DFT results

intermetallic Ni$_2$ZnIn$_2$ (Immm)
functional: r2SCAN
Bader partial charge averaged over Ni sites: -0.49 e
Bader partial charge averaged over Zn sites: 0.13 e
Bader partial charge averaged over In sites: 0.43 e

Ra2CuTeO6 (C2/m)
functional: r²SCAN+U
Bader partial charge averaged over Ra sites: 1.66 e
Bader partial charge averaged over Cu sites: 1.21 e
Bader partial charge averaged over Te sites: 3.35 e
Bader partial charge averaged over O sites: -1.31 e

intermetallic Sr$_3$Pd$_4$Al$_2$ (C2/m)
functional: r2SCAN
Bader partial charge averaged over Sr sites: 1.34 e
Bader partial charge averaged over Pd sites: -1.58 e
Bader partial charge averaged over Al sites: 1.16 e

Pb$_2$As$_3$O$_6$Br (P2$_1$/m)
functional: r2SCAN
Bader partial charge averaged over Pb sites: 1.42 e
Bader partial charge averaged over As sites: 1.76 e
Bader partial charge averaged over O sites: -1.24 e
Bader partial charge averaged over Br sites: -0.71 e

zirconium cobalt germanide (Zr$_3$CoGe$_3$) (C2/m)
functional: r2SCAN
Bader partial charge averaged over Zr sites: 1.43 e
Bader partial charge averaged over Co sites: -0.78 e
Bader partial charge averaged over Ge sites: -1.17 e

KLiWBr6 (P-31c)
functional: r²SCAN+U+rVV10
Bader partial charge averaged over K sites: 0.85 e
Bader partial charge averaged over Li sites: 0.91 e
Bader partial charge averaged over W sites: 1.87 e
Bader partial charge averaged over Br sites: -0.61 e

intermetallic Pt$_3$AuBe$_2$ (P4/mmm)
functional: r2SCAN
Bader partial charge averaged over Pt sites: -1.09 e
Bader partial charge averaged over Au sites: -0.02 e
Bader partial charge averaged over Be sites: 1.64 e

Tl$_2$SnCl$_2$F$_4$ (C2/m)
functional: r²SCAN+rVV10
Bader partial charge averaged over Tl sites: 0.85 e
Bader partial charge averaged over Sn sites: 2.62 e
Bader partial charge averaged over Cl sites: -0.63 e
Bader partial charge averaged over F sites: -0.77 e